First-principles data

Na2Li6PtO6 (space group R-3) | r2SCAN meta-GGA | electron effective mass m_n* (density of states): 6.7 m_0 | N_C (300 K): 4.4e+20 per cm³ | spacing of the two lowest CBs: 0.22 eV | m_h*: 3.5 m_0 | m*_DOS,h: 8.4 m_0 | VB effective density of states at 300 K: 6.1e+20 per cm³